First-principles data

- TaAlO4 (space group P-4m2): LDA cell volume V (Z = 1) 57.09 Å³
- LaMoSbO6 (space group P21/c): r²SCAN conventional cell volume (36 atoms) 554.4 Å³